Computed values

CaCuF4 (I4/mcm) was studied in HSE06, where its volume of the unit cell (24 atoms) equals 304.8 Å³ and its volume per atom equals 12.70 Å³.

Within HSE06, Mg2CdZnSe4 (Cm) is found to have a unit cell volume of 419.2 Å³, a number of formula units Z of 2 and a volume per atom of 26.20 Å³.

Li2Mg (Cmcm) was studied in PET-OMat-S (machine-learned potential), where its unit cell volume equals 244.1 Å³, its number of atoms in the cell equals 12 and its volume per atom equals 20.34 Å³.

Within r2SCAN, BaReO4 (Cmcm) is found to have a volume of the unit cell of 333.8 Å³, a number of atoms in the cell of 24 and a volume per atom of 13.91 Å³.

Within r2SCAN, AgAlSeS (I212121) is found to have a conventional cell volume of 365.1 Å³ and a number of atoms in the cell of 16.

Within MACE-MPA-0 (machine-learned potential), AlYZn4 (P6/mmm) is found to have a volume of the unit cell of 106.2 Å³, a number of formula units Z of 1 and a volume per atom of 17.70 Å³.

Within r2SCAN, BeCr2S4 (Fd-3m) is found to have a unit cell volume (Z = 8) of 907.8 Å³.

Y2S2Te (Immm) was studied in r2SCAN, where its conventional cell volume equals 303.0 Å³ and its number of formula units Z equals 2.

Within PBEsol, Tl2Te5 (I4/m) is found to have a unit cell volume (14 atoms) of 469.9 Å³.

Sc3Al2C2O2N (R-3m) was studied in r2SCAN, where its unit cell volume (hexagonal axes) equals 347.4 Å³, its number of atoms in the cell equals 30 and its volume per atom equals 11.58 Å³.

Within PBE, YSc2AlN4 (R3m) is found to have a cell volume V (hexagonal axes, 24 atoms) of 276.7 Å³ and a volume per atom of 11.53 Å³.

SiC3 (P-4m2) was studied in revPBE, where its volume of the conventional unit cell equals 32.72 Å³ and its number of formula units Z equals 1.

In5Ga2Al5TeS17 (P1) was studied in HSE06, where its unit cell volume (Z = 1) equals 725.7 Å³.

Within r²SCANh, BaHf4N6 (Cmcm) is found to have a unit cell volume of 594.4 Å³ and a number of atoms in the cell of 44.

Sc3Au2Al2Zn2 (Cm) was studied in r2SCAN, where its volume of the unit cell equals 323.3 Å³ and its number of atoms in the cell equals 18.

Within r2SCAN, Rb2Cu(H2P2O7)2·2H2O (P-1) is found to have a volume of the conventional unit cell of 378.8 Å³, a number of atoms in the cell of 31 and a volume per atom of 12.22 Å³.

RhCu3Al4 (Im-3m) was studied in r2SCAN, where its unit-cell volume (Z = 2) equals 208.0 Å³.

Within LDA, ScZrNi2 (P4/mmm) is found to have a unit cell volume (Z = 1) of 60.43 Å³.

AlCrF5 (C2/c) was studied in r²SCAN+U+rVV10, where its conventional cell volume (Z = 4) equals 327.6 Å³ and its volume per atom equals 11.70 Å³.

Within r2SCAN, barium diselenide (C2/c) is found to have a conventional cell volume (12 atoms) of 404.7 Å³ and a volume per atom of 33.72 Å³.

Within PBEsol, LaYO3 (P3m1) is found to have a unit cell volume of 73.13 Å³ and a number of atoms in the cell of 5.

Within r2SCAN, Y3GaO6 (Cmc21) is found to have a conventional cell volume of 530.4 Å³ and a number of formula units Z of 4.

10H-silicon carbide (P3m1) was studied in HSE06, where its cell volume V (20 atoms) equals 205.6 Å³ and its volume per atom equals 10.28 Å³.

Within r2SCAN, K2NiSe2 (Ibam) is found to have a unit cell volume (Z = 4) of 573.2 Å³.